| Crystal | Space group | Case | Method | Remark | Result | experimental value |
|---|---|---|---|---|---|---|
| LiSr2Cu3Se4 | Pmc21 | interstitial H | r2SCAN+rVV10, against HSE06's band edges | - | min(ET − EV, EC − ET) for the deepest defect level 0.84 eV; donor ionisation energy (EC − ED) 1.51 eV; acceptor level above the VBM 1.08 eV | - |
| TiTc₂Ga | P4/mmm | - | r2SCAN meta-GGA | - | density 8.93 g/cm^3; cohesive energy (E_coh) 5.33 eV/atom; Fermi-level density of states 0.771 per eV per atom | - |
| Li₄SrP₂ | R3̄m | - | LAK | - | magnetization M 0.0 μB/atom | - |
| LaMgNi₄ | F4̄3m | (1 0 0) face | RPBE | - | C adsorption energy (RPBE) 2.03 eV | - |
| CeIrPN | P4/nmm | - | r2SCAN meta-GGA | - | ρ(300 K) for 8 nm × 8 nm wire from r2SCAN 49.1 μΩ-cm | - |
| Sr₂AgAu | Amm2 | wavelength: 633, thickness: 10 | r2SCAN meta-GGA | - | CIELAB chroma 6; solar-weighted absorptance of a planar surface 38 %; visible light transmission (VLT) at 10 nm film thickness 46 %; width of the spectral range with hyperbolic behavior 0.00 eV; reflectance contrast between polarisations at 633 nm 5 points | - |
| Zn(NO3)2 | R-3 | - | r2SCAN+rVV10 | - | compression modulus 32 GPa | - |
| NaBi | I4₁/amd | - | r2SCAN meta-GGA | - | density 6.63 g/cm^3; energy relative to competing phases 92 meV/atom; cohesive energy (E_coh) 1.97 eV/atom; Fermi-level density of states 0.43 per eV per atom | NaBi (P4/mmm): density 6.65 g/cm³ (X-ray) |
| ScPdAu₃ | Cm | - | r2SCAN meta-GGA | - | enthalpy of formation -0.6 eV/atom | - |
| AgYTe₂ | P3m1 | - | r2SCAN meta-GGA | - | volume 32 Å3/atom | - |
| K2FeF4 | I4/mmm | - | r2SCAN+U fit to orders | - | magnon bandwidth W from a fit to the energies of magnetic configurations 14 meV; Curie-Weiss temperature from energy mapping -112 K; spin-wave speed c from a spin model fitted to the energies of magnetic orderings 6.3 km/s; MFA antiferromagnetic transition temperature T_N by energy-mapping analysis 109 K | - |
| KAu₂Bi | P4/nmm | - | r2SCAN+rVV10 | - | magnetization M 0.0 μB/atom | - |
| strontium selenite | Pnma | - | DFT (PBE) | - | density 4.12 g/cm^3; energy relative to competing phases 29 meV/atom; cohesive energy (E_coh) 4.59 eV/atom | - |
| cubic cadmium telluride | - | uniaxial strain ε = +1.5% along [001] | r2SCAN meta-GGA | - | CBM effective mass 0.09 m₀ | unstrained CdTe (F-43m): electron mass 0.11 m_e (298 K) |
| Mg₄ZnO₅ | I4/m | - | r2SCAN meta-GGA | - | modulus of elasticity in shear 120.4 GPa; Young's modulus E 293 GPa | - |
| GdPt₂Cd₅ | Pmmn | - | r2SCAN meta-GGA | - | density 10.76 g/cm^3; energy relative to competing phases 50 meV/atom; cohesive energy (E_coh) 3.05 eV/atom; Fermi-level density of states 0.39 per eV per atom | - |
| B₄As₃N | P4̄3m | - | DFT (PBEsol) | - | volume 11 Å3/atom | - |
| RhCuAl₂ | P4/mmm | - | PET-OMAD-S (machine-learned potential) | - | second-order elastic constant C44 103.9 GPa; Poisson's ratio (Hill) 0.317; polycrystalline P-wave velocity 5.823 km/s; S-wave velocity of the polycrystalline material 3.015 km/s; Debye temperature from elastic constants 427.5 K | - |
| NaLiBe₂F₆ | I4̄2d | - | r2SCAN+rVV10 | - | calculated band gap 8.1 eV | - |
| zinc-blende gallium phosphide | - | (001) in-plane biaxial strain of +1.5% | PBEsol0 | - | calculated lowest direct band-gap energy E_dir 3.220 eV | unstrained GaP (F-43m): smallest direct gap 2.76 eV (300 K) |
| Li8SeS3 | Pm-3m | - | DFT (PBEsol) | - | mh* (harmonic average over directions) 0.656 m₀; arithmetic mean of the Voigt and Reuss shear moduli 31.71 GPa; modulus of elasticity (Hill average) 75.45 GPa; ω_max(Γ) of the simulation cell 504.7 cm⁻¹; mixing enthalpy with respect to Fm3̄m Li₂S and Fm3̄m Li₂Se 5.025 meV/atom; Poisson's ratio (Hill) 0.190 | - |
| Zr₂IrN₂ | I4/mmm | - | r2SCAN meta-GGA | the magnetic order is undecided | magnetization M 0.0 μB/atom | - |
| B8 barium oxide | - | - | r2SCAN meta-GGA | - | CBM effective mass 0.54 m₀ | BaO (phase not stated): electron mass 0.59 m_e (600 K, Hall mobility) |
| NpIr₂Ge₂ | P2₁/m | - | r2SCAN meta-GGA | - | volume 18 Å3/atom | - |